Calculated properties

formula, space group, case, method, remark, result
AsLiTe2, Cc, -, r2SCAN+rVV10, -, mean Bader charge (Li) 0.89 e; mean Bader charge (As) 0.07 e; mean Bader charge (Te) -0.48 e
CaGe2Ni, Cmcm, -, r²SCAN, -, reflectance (450 nm) 38 %; reflectance (550 nm) 39 %; reflectance (633 nm) 46 %; reflectance (650 nm) 46 %
MoO4Zn, P-1, electrons, HSE06 + SOC, -, Seebeck coefficient at 600 K (doping 1e+18 per cm³) -728 μV/K; Seebeck coefficient at 600 K (doping 1e+19 per cm³) -530 μV/K; Seebeck coefficient at 600 K (doping 1e+20 per cm³) -332 μV/K; Seebeck coefficient at 600 K (doping 1e+21 per cm³) -134 μV/K
CuV4O11, Cm, "(010) surface, ending in CuV4O11 over CuV4O11", r²SCAN, -, surface energy 0.6 J/m2
La6O12Te, R-3, -, r²SCAN, -, "electrons per atom (filled shells, La 5d) 1.1; band centre from the valence band top (filled shells, La 5d) -1.78 eV; electrons per atom (filled shells, La 4f) 0.2; band centre from the valence band top (filled shells, La 4f) -0.85 eV; electrons per atom (filled shells, Te 5s) 0.8; band centre from the valence band top (filled shells, Te 5s) -8.68 eV"
AmBr3O, C2/m, -, r2SCAN+rVV10, -, site moments (Am) 4.62 μB; site moments (O) -0.27 μB
Br4FU, I4/m, -, r2SCAN+rVV10, -, electron mass (along c) 8.8 m_e
C42H30N2O2, P-1, -, r2SCAN+rVV10, -, field gradient Vzz (O) -17.2 ×10²¹ V/m²; field gradient's asymmetry (O) 0.95; quadrupole coupling size (O) 10.7 MHz; highest NQR line (O) 2.85 MHz; field gradient Vzz (N) -10.0 ×10²¹ V/m²; field gradient's asymmetry (N) 0.24
C10H14MgN4O8, P-1, -, r2SCAN+rVV10, -, elastic constant (C24) -1.1 GPa; elastic constant (C25) -4.2 GPa; elastic constant (C26) -4.0 GPa; elastic constant (C34) -10.7 GPa; elastic constant (C35) -8.9 GPa; elastic constant (C36) 4.6 GPa
Bi2CsPd2, C2/m, -, r2SCAN+rVV10, -, states at Fermi level with spin-orbit coupling 0.36 per eV per atom
CoO7Ti3, P-1, -, r²SCAN, -, formation energy -2.9 eV/atom
MnTe6Ti2, C2/m, "sheet, 2 layers", PBEsol+DMFT, -, largest lasting moment of a d shell in the paramagnet 3.234 μB; largest instantaneous moment of a d shell 3.440 μB
AcNa2NpO6, P21/c, -, r²SCAN, -, energy above hull 47 meV/atom; cohesive energy 5.46 eV/atom; density 6.69 g/cm³; formation energy with spin-orbit coupling -2.796 eV/atom
Br4FTl5, I4/mmm, -, r2SCAN+rVV10, -, hole mass (in the ab plane) 0.51 m_e; hole mass (along c) 17 m_e
EuO6V2, C2/m, -, r²SCAN, -, mean Bader basin volume (Eu) 16.5 Å³; mean Bader basin volume (V) 7.3 Å³; mean Bader basin volume (O) 16.5 Å³
InLaS3, P21/m, at 600 K, r2SCAN+rVV10, -, median speed (heat carriers along the best direction) 2.1 km/s; median lifetime (heat carriers along the best direction) 7.1 ps
CuFrS4Sm2, Cmcm, -, r2SCAN+rVV10, 4f levels left out, energy above hull 0.0 meV/atom; density 5.85 g/cm³; formation energy with spin-orbit coupling -1.881 eV/atom
GeS2, P42/nmc, "P_S center, in the growth that favours it most", r2SCAN+rVV10 with HSE06 band edges, -, formation energy with Fermi level in mid gap 0.99 eV
Co2ZnZr2, Immm, -, r²SCAN, -, volume 16 Å³/atom
Ba2IrPt3Sn4, P-4m2, -, r²SCAN, -, width of hyperbolic range 0.00 eV; mean interband ε2 from 800 to 2500 nm 35
CaIn4MgS8, R3m, holes, HSE06 + SOC, -, Seebeck coefficient at 900 K (doping 1e+18 per cm³) 827 μV/K; Seebeck coefficient at 900 K (doping 1e+19 per cm³) 630 μV/K; Seebeck coefficient at 900 K (doping 1e+20 per cm³) 433 μV/K; Seebeck coefficient at 900 K (doping 1e+21 per cm³) 243 μV/K
non-crystalline 60.1SnO2-30.6SiO2-9.3In2O3 (mol%), -, -, r2SCAN+rVV10, a learned potential made the glass, harmonic heat capacity (500 K) 0.508 J/(g K); harmonic heat capacity (600 K) 0.529 J/(g K)
B1 CdO, -, holes, HSE06 + SOC, -, Seebeck coefficient at 900 K (doping 1e+18 per cm³) 224 μV/K; Seebeck coefficient at 900 K (doping 1e+19 per cm³) 665 μV/K; Seebeck coefficient at 900 K (doping 1e+20 per cm³) 484 μV/K; Seebeck coefficient at 900 K (doping 1e+21 per cm³) 286 μV/K
GeNpS4Tl2, P2/m, -, r2SCAN+rVV10, -, formation energy -0.9 eV/atom
Cu4In8La, I4/mmm, -, r²SCAN, -, interband ε2 (3 eV) 12; interband ε2 (5 eV) 4.7
CsSbO(OH)4, P-1, -, r²SCAN, -, formation energy -1.4 eV/atom
HoGaBr6, C2/m, -, r2SCAN+rVV10, -, formation energy -1.5 eV/atom
AuCuPdSc, I-4m2, "Ni_Pd center, 1 in 8", PET-OMat-S (machine-learned potential), -, substitution energy 0.8 eV
OZn, F-43m, -, r²SCAN, -, elastic constant (C11) 177 GPa; elastic constant (C12) 138 GPa; elastic constant (C44) 66.9 GPa
Sm3Co6Sn5, Immm, -, r²SCAN, -, "electrons per atom (filled shells, Sn 5p) 3.0; band centre from the Fermi level (filled shells, Sn 5p) -3.01 eV"
Cl5CuKMg, C2/c, -, r2SCAN+U+rVV10, -, quadrupole coupling size (Cu) 97.1 MHz; highest NQR line (Cu) 48.5 MHz; field gradient Vzz (Mg) -1.23 ×10²¹ V/m²; field gradient's asymmetry (Mg) 0.33; quadrupole coupling size (Mg) 5.90 MHz; highest NQR line (Mg) 1.74 MHz
Ga6LaPt, P4/mmm, -, r²SCAN, -, field gradient Vzz (La) 5.16 ×10²¹ V/m²; field gradient's asymmetry (La) 0.00; quadrupole coupling size (La) 25.7 MHz; highest NQR line (La) 5.51 MHz